Computed values

[r²SCAN shifted to the HSE06 gap] Y2Si3O3N4 (P-421m): direct-transition absorption onset at α = 1 × 10⁴ cm⁻¹ = 4.83 eV, calculated E_onset − E_g = 0.74 eV, direct-transition absorption onset at α = 10 × 10⁴ cm⁻¹ = 5.37 eV, direct absorption coefficient at 589 nm = 0.00 per μm, ideal solar cell efficiency η (thickness L = 0.5 μm, direct absorption) = 0.0 %
[r²SCAN shifted to the HSE06 gap] Ra2HIO6 (Cm): direct-transition absorption onset at α = 1 × 10⁴ cm⁻¹ = 4.80 eV, calculated E_onset − E_g = 0.70 eV, direct-transition absorption onset at α = 10 × 10⁴ cm⁻¹ = 5.40 eV, direct absorption coefficient at 589 nm = 0.00 per μm, ideal solar cell efficiency η (thickness L = 0.5 μm, direct absorption) = 0.0 %
[r²SCAN shifted to the HSE06 gap] tetragonal BrF4Li (I-4, no. 82): direct-transition absorption onset at α = 1 × 10⁴ cm⁻¹ = 5.78 eV, calculated E_onset − E_g = 0.60 eV, direct-transition absorption onset at α = 10 × 10⁴ cm⁻¹ = 6.74 eV, direct absorption coefficient at 589 nm = 0.00 per μm, ideal solar cell efficiency η (thickness L = 0.5 μm, direct absorption) = 0.0 %
[r²SCAN+rVV10 shifted to the HSE06 gap] NaInI2 (R3m): direct-transition absorption onset at α = 1 × 10⁴ cm⁻¹ = 3.25 eV, calculated E_onset − E_g = 0.59 eV, direct-transition absorption onset at α = 10 × 10⁴ cm⁻¹ = 3.32 eV, direct absorption coefficient at 589 nm = 0.00 per μm, ideal solar cell efficiency η (thickness L = 0.5 μm, direct absorption) = 2.2 %
[r²SCAN shifted to the HSE06 gap] orthorhombic B2Ba2O5 (Immm, no. 71): direct-transition absorption onset at α = 1 × 10⁴ cm⁻¹ = 5.95 eV, calculated E_onset − E_g = 1.40 eV, direct-transition absorption onset at α = 10 × 10⁴ cm⁻¹ = 6.67 eV, direct absorption coefficient at 589 nm = 0.00 per μm, ideal solar cell efficiency η (thickness L = 0.5 μm, direct absorption) = 0.0 %
[r²SCAN+rVV10 shifted to the HSE06 gap] triclinic C20H20N2NiO10 (P-1, no. 2): direct-transition absorption onset at α = 1 × 10⁴ cm⁻¹ = 3.72 eV, calculated E_onset − E_g = 0.05 eV, direct-transition absorption onset at α = 10 × 10⁴ cm⁻¹ = 4.00 eV, direct absorption coefficient at 589 nm = 0.00 per μm, ideal solar cell efficiency η (thickness L = 0.5 μm, direct absorption) = 0.5 %
[r²SCAN shifted to the HSE06 gap] rhombohedral Cs2O12ThW3 (R-3m, no. 166): direct-transition absorption onset at α = 1 × 10⁴ cm⁻¹ = 4.04 eV, calculated E_onset − E_g = 0.54 eV, direct-transition absorption onset at α = 10 × 10⁴ cm⁻¹ = 4.62 eV, direct absorption coefficient at 589 nm = 0.00 per μm, ideal solar cell efficiency η (thickness L = 0.5 μm, direct absorption) = 0.1 %
[r²SCAN+rVV10 shifted to the HSE06 gap] RbLi2(NH2)3 (Cmcm): direct-transition absorption onset at α = 1 × 10⁴ cm⁻¹ = 3.54 eV, calculated E_onset − E_g = 0.02 eV, direct-transition absorption onset at α = 10 × 10⁴ cm⁻¹ = 5.92 eV, direct absorption coefficient at 589 nm = 0.00 per μm, ideal solar cell efficiency η (thickness L = 0.5 μm, direct absorption) = 1.1 %
[r²SCAN+rVV10 shifted to the HSE06 gap] triclinic Cl8Li2PaPb (P-1, no. 2): direct-transition absorption onset at α = 1 × 10⁴ cm⁻¹ = 4.52 eV, calculated E_onset − E_g = 1.21 eV, direct-transition absorption onset at α = 10 × 10⁴ cm⁻¹ = 6.63 eV, direct absorption coefficient at 589 nm = 0.00 per μm, ideal solar cell efficiency η (thickness L = 0.5 μm, direct absorption) = 0.2 %
[r²SCAN+rVV10 shifted to the HSE06 gap] orthorhombic AgBr2Cs (Cmcm, no. 63): direct-transition absorption onset at α = 1 × 10⁴ cm⁻¹ = 3.87 eV, calculated E_onset − E_g = 0.56 eV, direct-transition absorption onset at α = 10 × 10⁴ cm⁻¹ = 4.75 eV, direct absorption coefficient at 589 nm = 0.00 per μm, ideal solar cell efficiency η (thickness L = 0.5 μm, direct absorption) = 0.1 %
[r²SCAN shifted to the HSE06 gap] orthorhombic FrO6TeV (Imma, no. 74): direct-transition absorption onset at α = 1 × 10⁴ cm⁻¹ = 2.97 eV, calculated E_onset − E_g = 0.12 eV, direct-transition absorption onset at α = 10 × 10⁴ cm⁻¹ = 3.15 eV, direct absorption coefficient at 589 nm = 0.00 per μm, ideal solar cell efficiency η (thickness L = 0.5 μm, direct absorption) = 5.0 %
[r²SCAN shifted to the HSE06 gap] tetragonal HfLi2MgO4 (I-4m2, no. 119): direct-transition absorption onset at α = 1 × 10⁴ cm⁻¹ = 6.64 eV, calculated E_onset − E_g = 1.39 eV, direct-transition absorption onset at α = 10 × 10⁴ cm⁻¹ = 7.08 eV, direct absorption coefficient at 589 nm = 0.00 per μm, ideal solar cell efficiency η (thickness L = 0.5 μm, direct absorption) = 0.0 %
[r²SCAN shifted to the HSE06 gap+SOC] orthorhombic ordered Cs0.75K0.25I (Cmmm, no. 65): direct-transition absorption onset at α = 1 × 10⁴ cm⁻¹ = 4.63 eV, calculated E_onset − E_g = 0.04 eV, direct-transition absorption onset at α = 10 × 10⁴ cm⁻¹ = 5.27 eV, direct absorption coefficient at 589 nm = 0.00 per μm, ideal solar cell efficiency η (thickness L = 0.5 μm, direct absorption) = 0.0 %
[r²SCAN+U shifted to the HSE06 gap] triclinic AsLiMnO5 (P-1, no. 2): direct-transition absorption onset at α = 1 × 10⁴ cm⁻¹ = 2.84 eV, calculated E_onset − E_g = 0.08 eV, direct-transition absorption onset at α = 10 × 10⁴ cm⁻¹ = 3.47 eV, direct absorption coefficient at 589 nm = 0.00 per μm, ideal solar cell efficiency η (thickness L = 0.5 μm, direct absorption) = 6.1 %
[r²SCAN+U+rVV10 shifted to the HSE06 gap] monoclinic NiO5Se2 (C2/c, no. 15): direct-transition absorption onset at α = 1 × 10⁴ cm⁻¹ = 3.94 eV, calculated E_onset − E_g = 0.29 eV, direct-transition absorption onset at α = 10 × 10⁴ cm⁻¹ = 4.75 eV, direct absorption coefficient at 589 nm = 0.00 per μm, ideal solar cell efficiency η (thickness L = 0.5 μm, direct absorption) = 0.1 %
[r²SCAN shifted to the HSE06 gap] Tutton salt Rb2Mg(SeO4)2·6H2O: direct-transition absorption onset at α = 1 × 10⁴ cm⁻¹ = 6.85 eV, calculated E_onset − E_g = 0.61 eV, direct-transition absorption onset at α = 10 × 10⁴ cm⁻¹ = 7.38 eV, direct absorption coefficient at 589 nm = 0.00 per μm, ideal solar cell efficiency η (thickness L = 0.5 μm, direct absorption) = 0.0 %
[r²SCAN shifted to the HSE06 gap+SOC] monoclinic AgBiBr6Li2 (C2, no. 5): direct-transition absorption onset at α = 1 × 10⁴ cm⁻¹ = 2.83 eV, calculated E_onset − E_g = 0.05 eV, direct-transition absorption onset at α = 10 × 10⁴ cm⁻¹ = 2.89 eV, direct absorption coefficient at 589 nm = 0.00 per μm, ideal solar cell efficiency η (thickness L = 0.5 μm, direct absorption) = 6.6 %
[r²SCAN+U+rVV10 shifted to the HSE06 gap] monoclinic C2H8N2O7V2Zn2 (P21, no. 4): direct-transition absorption onset at α = 1 × 10⁴ cm⁻¹ = 4.72 eV, calculated E_onset − E_g = 0.04 eV, direct-transition absorption onset at α = 10 × 10⁴ cm⁻¹ = 4.81 eV, direct absorption coefficient at 589 nm = 0.00 per μm, ideal solar cell efficiency η (thickness L = 0.5 μm, direct absorption) = 0.0 %
[r²SCAN shifted to the HSE06 gap] hexagonal F6ThTl2 (P-62m, no. 189): direct-transition absorption onset at α = 1 × 10⁴ cm⁻¹ = 4.82 eV, calculated E_onset − E_g = 0.05 eV, direct-transition absorption onset at α = 10 × 10⁴ cm⁻¹ = 5.26 eV, direct absorption coefficient at 589 nm = 0.00 per μm, ideal solar cell efficiency η (thickness L = 0.5 μm, direct absorption) = 0.0 %
[r²SCAN+rVV10 shifted to the HSE06 gap] monoclinic C2H4LiN5O6 (C2/c, no. 15): direct-transition absorption onset at α = 1 × 10⁴ cm⁻¹ = 4.14 eV, calculated E_onset − E_g = 0.05 eV, direct-transition absorption onset at α = 10 × 10⁴ cm⁻¹ = 4.16 eV, direct absorption coefficient at 589 nm = 0.00 per μm, ideal solar cell efficiency η (thickness L = 0.5 μm, direct absorption) = 0.0 %
[r²SCAN shifted to the HSE06 gap] orthorhombic EuNaO4Si (Pnma, no. 62): direct-transition absorption onset at α = 1 × 10⁴ cm⁻¹ = 3.52 eV, calculated E_onset − E_g = 0.10 eV, direct-transition absorption onset at α = 10 × 10⁴ cm⁻¹ = 3.61 eV, direct absorption coefficient at 589 nm = 0.00 per μm, ideal solar cell efficiency η (thickness L = 0.5 μm, direct absorption) = 1.2 %
[r²SCAN+U shifted to the HSE06 gap] tetragonal CrO6SbTi (P42nm, no. 102): direct-transition absorption onset at α = 1 × 10⁴ cm⁻¹ = 3.62 eV, calculated E_onset − E_g = 0.26 eV, direct-transition absorption onset at α = 10 × 10⁴ cm⁻¹ = 4.28 eV, direct absorption coefficient at 589 nm = 0.00 per μm, ideal solar cell efficiency η (thickness L = 0.5 μm, direct absorption) = 0.9 %
[r²SCAN+U shifted to the HSE06 gap] Ac2NiSnO6 (P21/c): direct-transition absorption onset at α = 1 × 10⁴ cm⁻¹ = 4.81 eV, calculated E_onset − E_g = 0.47 eV, direct-transition absorption onset at α = 10 × 10⁴ cm⁻¹ = 5.33 eV, direct absorption coefficient at 589 nm = 0.00 per μm, ideal solar cell efficiency η (thickness L = 0.5 μm, direct absorption) = 0.0 %
[r²SCAN shifted to the HSE06 gap] monoclinic AcBrO8Tc2 (C2/m, no. 12): direct-transition absorption onset at α = 1 × 10⁴ cm⁻¹ = 3.18 eV, calculated E_onset − E_g = 0.13 eV, direct-transition absorption onset at α = 10 × 10⁴ cm⁻¹ = 3.31 eV, direct absorption coefficient at 589 nm = 0.00 per μm, ideal solar cell efficiency η (thickness L = 0.5 μm, direct absorption) = 2.9 %
[r²SCAN shifted to the HSE06 gap] tetragonal F6GdNaTl2 (I4/m, no. 87): direct-transition absorption onset at α = 1 × 10⁴ cm⁻¹ = 5.40 eV, calculated E_onset − E_g = 0.06 eV, direct-transition absorption onset at α = 10 × 10⁴ cm⁻¹ = 5.74 eV, direct absorption coefficient at 589 nm = 0.00 per μm, ideal solar cell efficiency η (thickness L = 0.5 μm, direct absorption) = 0.0 %
[r²SCAN shifted to the HSE06 gap] orthorhombic Ba4GaO8Ta (Cmmm, no. 65): direct-transition absorption onset at α = 1 × 10⁴ cm⁻¹ = 5.04 eV, calculated E_onset − E_g = 0.20 eV, direct-transition absorption onset at α = 10 × 10⁴ cm⁻¹ = 5.72 eV, direct absorption coefficient at 589 nm = 0.00 per μm, ideal solar cell efficiency η (thickness L = 0.5 μm, direct absorption) = 0.0 %
[r²SCAN+rVV10 shifted to the HSE06 gap] monoclinic Cl6InK2Np (C2/m, no. 12): direct-transition absorption onset at α = 1 × 10⁴ cm⁻¹ = 4.51 eV, calculated E_onset − E_g = 0.84 eV, direct-transition absorption onset at α = 10 × 10⁴ cm⁻¹ = 4.71 eV, direct absorption coefficient at 589 nm = 0.00 per μm, ideal solar cell efficiency η (thickness L = 0.5 μm, direct absorption) = 0.2 %
[r²SCAN+rVV10 shifted to the HSE06 gap] monoclinic C2H12Br4HgN2O (P21/m, no. 11): direct-transition absorption onset at α = 1 × 10⁴ cm⁻¹ = 3.61 eV, calculated E_onset − E_g = 0.04 eV, direct-transition absorption onset at α = 10 × 10⁴ cm⁻¹ = 3.88 eV, direct absorption coefficient at 589 nm = 0.00 per μm, ideal solar cell efficiency η (thickness L = 0.5 μm, direct absorption) = 0.8 %
[r²SCAN+rVV10 shifted to the HSE06 gap] monoclinic BaCl4LiRb (P21/m, no. 11): direct-transition absorption onset at α = 1 × 10⁴ cm⁻¹ = 6.73 eV, calculated E_onset − E_g = 0.35 eV, direct-transition absorption onset at α = 10 × 10⁴ cm⁻¹ = 7.40 eV, direct absorption coefficient at 589 nm = 0.00 per μm, ideal solar cell efficiency η (thickness L = 0.5 μm, direct absorption) = 0.0 %
[r²SCAN+rVV10 shifted to the HSE06 gap] triclinic BrF6HgP (P1, no. 1): direct-transition absorption onset at α = 1 × 10⁴ cm⁻¹ = 3.70 eV, calculated E_onset − E_g = 0.46 eV, direct-transition absorption onset at α = 10 × 10⁴ cm⁻¹ = 3.92 eV, direct absorption coefficient at 589 nm = 0.00 per μm, ideal solar cell efficiency η (thickness L = 0.5 μm, direct absorption) = 0.7 %
[r²SCAN shifted to the HSE06 gap] Cs3In3(PO4)4 (C2/c): direct-transition absorption onset at α = 1 × 10⁴ cm⁻¹ = 6.23 eV, calculated E_onset − E_g = 1.04 eV, direct-transition absorption onset at α = 10 × 10⁴ cm⁻¹ = 6.97 eV, direct absorption coefficient at 589 nm = 0.00 per μm, ideal solar cell efficiency η (thickness L = 0.5 μm, direct absorption) = 0.0 %
[r²SCAN shifted to the HSE06 gap] monoclinic BeH4LiRb (P21/m, no. 11): direct-transition absorption onset at α = 1 × 10⁴ cm⁻¹ = 6.08 eV, calculated E_onset − E_g = 0.07 eV, direct-transition absorption onset at α = 10 × 10⁴ cm⁻¹ = 6.27 eV, direct absorption coefficient at 589 nm = 0.00 per μm, ideal solar cell efficiency η (thickness L = 0.5 μm, direct absorption) = 0.0 %